First-principles data

- NaCrW2O8 (space group P2/c): r²SCAN+U C46 -17.7 GPa
- cubic Ga5 O12 Y3 (space group Ia-3d): r²SCAN formation energy from the elements -2.8 eV atom⁻¹
- GdIrGe (space group Pnma): r²SCAN EFG Vzz (Gd) -5.74 ×10²¹ V/m², ηQ(Gd) 0.96, absolute value of the nuclear quadrupole coupling constant of gadolinium 176 MHz, highest Gd NQR frequency 101 MHz, EFG Vzz (Ge) 4.20 ×10²¹ V/m², ηQ(Ge) 0.15
- monoclinic Si4 Ti1 W1 Zr2 (space group Pm): PBEsol formation energy from the elements -0.7 eV atom⁻¹
- monoclinic C4H3BrN2 (space group P21/c), at 4 GPa: DD-PBE0 calculated lowest direct bandgap 5.162 eV
- amorphous ZnO-In2O3-SnO2 (19.8 mol% SnO2 and 9.9 mol% In2O3, balance ZnO): r²SCAN+rVV10 (remark: a learned potential made the glass) isochoric specific heat capacity from harmonic phonons at 500 K 0.496 J/g·K, isochoric specific heat capacity from harmonic phonons at 600 K 0.509 J/g·K
- amorphous C56B30N14 at 2.801 g/cm³: r²SCAN+rVV10 (remark: a learned potential made the glass) isochoric specific heat capacity from harmonic phonons at 500 K 1.34 J/g·K, isochoric specific heat capacity from harmonic phonons at 600 K 1.50 J/g·K
- L12 ZrRh3 (space group Pm-3m): r²SCAN plasma frequency 6.2 eV, root-mean-square Fermi velocity 0.51 ×10⁶ m/s, N_↑(EF) + N_↓(EF) 0.83 per eV per atom, electron–phonon coupling constant λ 0.43, transport EPC parameter 0.43, phonon energy at which the cumulative transport electron-phonon coupling reaches half its total 19 meV
- alpha-NaAlO2 (space group R-3m), at 600 K: r²SCAN median phonon mean free path for heat conduction 4.8 nm, median group velocity of heat-carrying phonons 4.7 km s⁻¹, median phonon scattering time for heat-carrying modes 1.1 ps
- C_As or C_P at the In0.5Ga0.5P/GaAs(001) interface, 1.56×10¹⁴ per cm²: HSE06 relative energy (As site in bulk-like GaAs vs. main interface site) -0.02 eV, energy on the As site in the third GaAs atomic layer relative to the main interface site 0.00 eV, E(As site, 1st atomic layer of GaAs) − E(main interface site) 0.00 eV, relative energy (P site in bulk-like In0.5Ga0.5P vs. main interface site) 0.25 eV
- ZnO (10-10) contacted by RhGe: r²SCAN interfacial energy σ 1.57 J/m2
- trigonal Bi1 Br1 Se1 (space group P3m1), isolated sheet, 2 layers: rVV10 cleavage energy Ecl 0.3 J/m2
- monoclinic Ce4 N2 Se1 Te2 (space group C2/m): r²SCAN+rVV10 total DOS at the Fermi energy calculated with SOC 0.85 per eV per atom
- Li3RhH4 (space group Cmcm): r²SCAN convex hull distance ΔE_hull 0.0 meV per atom, atomisation energy per atom 2.91 eV atom⁻¹, density ρ 2.90 g/cm³
- hexagonal Ba3 O9 Sr1 Ta2 (space group P63/mmc): HSE06 calculated E_gap 5.5 eV
- monoclinic F5 Fe6 O7 (space group C2): r²SCAN+U vibrational Helmholtz free energy at 50 K 63 meV per atom, vibrational Helmholtz free energy at 100 K 62 meV per atom, vibrational Helmholtz free energy at 200 K 54 meV per atom, vibrational Helmholtz free energy at 298 K 38 meV per atom, vibrational Helmholtz free energy at 600 K -48 meV per atom, vibrational Helmholtz free energy at 1000 K -217 meV per atom
- rhombohedral Co3 Ta1 (space group R-3m): r²SCAN ε″ (interband, 0.5 eV) 49, ε″ (interband, 0.75 eV) 32, ε″ (interband, 1 eV) 25, ε″ (interband, 1.25 eV) 30, ε″ (interband, 1.5 eV) 31, ε″ (interband, 2 eV) 34
- monoclinic Bi4 S1 Se1 Te4 (space group Pm): LDA V/N 30 Å3/atom
- monoclinic Ca1 Cu2 O6 Sr3 (space group Cm): r²SCAN b-axis electron effective mass 0.78 mₑ, electron effective mass along a direction 2° from [100] 5.5 mₑ
- YPb2 (space group P21/m): r²SCAN max. Γ phonon freq. (computed cell) 151.3 1/cm
- Se in place of Si at the interface of NiSi2(001) on Si(001), 1.69×10¹⁴ per cm²: HSE06 (remark: a lone dopant may differ; an idealized interface; the same calculation in r2SCAN failed its lab check) segregation energy from bulk Si -0.67 eV, ΔE_seg (NiSi2 bulk → interface) -0.77 eV, impurity energy in bulk NiSi2 relative to bulk silicon 0.10 eV, change in electron barrier height upon doping -0.03 eV
- orthorhombic Ti1 Zn1 Zr4 (space group Cmmm): r²SCAN spectral width of the indefinite-permittivity range 0.00 eV, interband ε2 averaged over 800–2500 nm 43
- monoclinic Bi1 Ir2 Sb1 Ti2 (space group Pm): r²SCAN effective mass of electrons in the [101] direction 0.77 mₑ, effective mass of electrons in the [10−1] direction 0.83 mₑ, b-axis electron effective mass 0.85 mₑ
- hexagonal Mn1 Si2 (space group P6222): MACE-MPA-0 (machine-learned potential) lowest zone-centre optic mode frequency (negative when imaginary) 215.1 1/cm
- monoclinic Ga2 Mo1 O6 Sc1 (space group C2/c), at 600 K: r²SCAN+U lattice heat conductivity 9.4 W m⁻¹ K⁻¹, lattice thermal conductivity κ_pure of isotopically pure material 9.5 W m⁻¹ K⁻¹, phonon thermal conductivity κph in grains of size 100 nm 5.8 W m⁻¹ K⁻¹, thermal diffusivity due to phonons 2.9 mm²/s, volumetric specific heat at constant volume 3.21 MJ/(m³ K), Cv-weighted anharmonic phonon linewidth as % of frequency 1.8
- tetragonal Al1 Mn1 Ru2 (space group P4/mmm): r²SCAN optical dielectric constant (real part, 633 nm) -0.57, ε2 at 633 nm 20
- monoclinic Cr1 F6 Tc1 (space group C2/m): HSE06 calculated minimum vertical gap between the valence and conduction bands 1.73 eV
- tetragonal B1 C4 K1 N4 (space group I41/a): r²SCAN convex hull distance ΔE_hull 403 meV per atom, atomisation energy per atom 5.69 eV atom⁻¹, density ρ 1.48 g/cm³; vs measured: density = 1.479 g/cm³ (tetragonal, calculated from X-ray cell)
- La2MnIn8 (space group P4/mmm): r²SCAN 5d-projected electron count per La site in the occupied bands 2.5, occupied La 5d band center relative to the Fermi level -2.25 eV, 4f-projected electron count per La site in the occupied bands 0.1, occupied La 4f band center relative to the Fermi level -1.17 eV, 3d-projected electron count per Mn site in the occupied bands 5.6, occupied Mn 3d band center relative to the Fermi level -3.24 eV
- monoclinic Al1 Co1 Si1 (space group P21/m): r²SCAN EFG Vzz (Co) -3.38 ×10²¹ V/m², ηQ(Co) 0.66, absolute value of the nuclear quadrupole coupling constant of cobalt 34.4 MHz, highest Co NQR frequency 7.03 MHz, EFG Vzz (Al) 3.07 ×10²¹ V/m², ηQ(Al) 0.91
- Ti5TaSb2 (space group P-4m2): r²SCAN volume scaling exponent of the magnetic moment 1.32, bulk modulus (K) 131 GPa
- orthorhombic B12 Mg1 Si2 (space group Pnma), As_Si, site 4c at 0.42 0.25 0.1: HSE06 (0/1+) level relative to the valence band maximum 2.55 eV, (0/1+) level's depth below the conduction band minimum 0.09 eV